Sn3GaBa2 [Cm, No. 8] by DFT-r2SCAN -> electronic density of states at the Fermi level N(EF) 0.43 per eV per atom
Pt5Ni2V [Pbam, No. 55] by DFT-r2SCAN -> volume magnetization μ0M 0.085 T, spin polarization ratio at the Fermi level -52 %